* Y4Ga2Al [R-3m]: r2SCAN+SOC atomic volume 25.5 Å^3/atom
* C9H10As2 [P21]: rVV10 atomic volume 11.4 Å^3/atom